MgIrO4 [P2_1/c, #14] | GGA-PBEsol | cell volume (Z = 2) 129.3 Å³
YScAs [P4/nmm, #129] | r²SCAN | volume of the unit cell 133.3 Å³ | number of atoms in the cell 6
SrSi6N8 [Pmn2_1, #31] | r²SCAN | unit cell volume 357.9 Å³ | number of atoms in the cell 30
MgB2Cl8 [P-3m1, #164] | PBE+D3(BJ) | unit cell volume (11 atoms) 270.9 Å³
CaLa2Si [Pnma, #62] | GGA-PBE | conventional cell volume 508.6 Å³ | number of atoms in the cell 16
La3Zn2Sb3O14 [R-3m, #166] | r²SCAN | cell volume (hexagonal axes) 866.6 Å³ | number of formula units Z 3 | volume per atom 13.13 Å³
Ti4Mo3 [Cm, #8] | r²SCAN | unit-cell volume (Z = 2) 226.2 Å³
As4Te3 [R-3m, #166] | LDA | unit cell volume (hexagonal axes, 21 atoms) 517.5 Å³ | volume per atom 24.64 Å³
Sc5ZrRh6 [Cmmm, #65] | r2SCAN+rVV10 | cell volume V 399.0 Å³ | number of formula units Z 2 | volume per atom 16.62 Å³
AuIn2 [Fm-3m] | LDA | cell volume V (Z = 4) 269.4 Å³
PtAgCu2 [Cmmm, #65] | PET-OMat-S (machine-learned potential) | unit-cell volume (8 atoms) 113.2 Å³ | volume per atom 14.15 Å³
CaZnPH [P6_3mc, #186] | GGA-PBEsol | unit cell volume 129.4 Å³ | number of atoms in the cell 8 | volume per atom 16.18 Å³
HfPt2Se5Te [Cm, #8] | r2SCAN+D3(BJ) | volume of the conventional unit cell 426.8 Å³ | number of atoms in the cell 18
CrRh [Cmmm] | r2SCAN+rVV10 | unit-cell volume (8 atoms) 100.3 Å³
AuSn2In [P4/mmm, #123] | PET-MAD-S 1.6 (machine-learned potential) | cell volume V 94.21 Å³ | number of formula units Z 1
Ni4Sn [R-3m, #166] | LDA | volume of the conventional unit cell (hexagonal axes) 188.2 Å³ | number of formula units Z 3
chalcopyrite CdSiAs2 [I-42d] | r²SCAN | conventional cell volume 383.9 Å³ | number of atoms in the cell 16
TiMoAs2 [P-3m1] | r²SCAN | unit cell volume (Z = 1) 65.84 Å³ | volume per atom 16.46 Å³
zinc blende CdSe [F-43m, #216] | PBE+D3 | unit cell volume 228.9 Å³ | number of formula units Z 4
ordered In0.8Al0.2As [Cm, #8] | MACE-MPA-0 (machine-learned potential) | cell volume (20 atoms) 565.6 Å³
CaSn(CO3)2 [P2_1, #4] | r²SCAN | unit cell volume (Z = 2) 252.4 Å³
ordered Ga0.25Al0.75Sb0.25As0.75 [P3m1, #156] | GGA-PBEsol | cell volume V 194.5 Å³ | number of atoms in the cell 8
Ti3Mn3Ir2RhSn3 [Imm2] | r²SCAN | unit-cell volume 355.4 Å³ | number of atoms in the cell 24
Co2Pt3Cu7 [Cmmm, #65] | EAM (force field) | cell volume 285.5 Å³ | number of atoms in the cell 24
MgZn3Se4 [R3m, #160] | HSE06 | conventional cell volume (hexagonal axes) 574.5 Å³ | number of formula units Z 3
Ca2MgN2 [Cc] | LDA | cell volume (Z = 4) 311.8 Å³
C6H12PON3 [R3m, #160] | r2SCAN+D4 | unit cell volume (hexagonal axes, 69 atoms) 538.2 Å³
BaPtGe2 [R-3m] | r²SCAN | volume of the conventional unit cell (hexagonal axes) 283.6 Å³ | number of atoms in the cell 12
Na2Li2Ta3NbO12 [R3, #146] | GGA-PBEsol | cell volume V (hexagonal axes) 679.1 Å³ | number of formula units Z 3 | volume per atom 11.32 Å³
MgO [Fm-3m, #225] | r²SCAN | unit-cell volume (Z = 4) 74.32 Å³
Pd2Se3 [R-3, #148] | MS-PBEl | unit-cell volume (hexagonal axes, 30 atoms) 632.0 Å³
CoCu2In2 [P3m1] | GGA-PBEsol | unit-cell volume 79.36 Å³ | number of atoms in the cell 5 | volume per atom 15.87 Å³